NiAs-type MgTe(10-12) (P6₃/mmc, No. 194), top layer Te, then 2 Mg, from the bulk band edges | HSE06 | surface electron affinity 3.77 eV
Mg2Ti3O8 (C2/m), (100) surface, ending in Mg over 4 O, from the bulk band edges | r2SCAN | surface electron affinity 2.99 eV
leiteite ZnAs₂O₄(001), top layer O, then As₂O, from the bulk band edges | HSE06 | surface electron affinity 1.81 eV
AlPO4·2H2O (P21/c), (10-1) surface, ending in H (out of OH) over O (out of AlPO3H), H, O (out of OH), H (out of OH), O, AlPO2H (out of AlPO3H), OH, O (out of OH) and AlPO3H, from the bulk band edges | r2SCAN | surface electron affinity 1.15 eV
InRhO₃ perovskite(100), 5.4 Å film | HISS | surface electron affinity 4.56 eV
GeP, As replacing P (AsP) in a sheet, 1 in 18 | HSEsol | electron affinity 4.13 eV
Ti₂Ru₃As₂(01-12) (R3m, No. 160), top layer As, then As and 2 Ru, from the bulk band edges | HSE06 | surface electron affinity 4.24 eV
Cs₂MoS₄(001) (Pnma, No. 62), top layer Cs, then 2 S, from the bulk band edges | r²SCAN+rVV10 | surface electron affinity 3.24 eV
AuSb₂F₁₂(001) (P-1, No. 2), top layer F, then F and SbF, from the bulk band edges | HSE06 | surface electron affinity 7.45 eV
Sr3CoNb2O9 (C2/m), (201) surface, ending in Sr2O2 (out of Sr3O3) over CoNb2O6, from the bulk band edges | r²SCAN+U | surface electron affinity 1.03 eV
matlockite-type GdOCl(001), top layer Cl, then Gd, from the bulk band edges | HSE06 | surface electron affinity 2.13 eV
Cu₄CdZnSn₂S₈(110) (P-42m, No. 111), top layer Cu₄S₄, then CdZnSn₂S₄, from the bulk band edges | r2SCAN | surface electron affinity 5.38 eV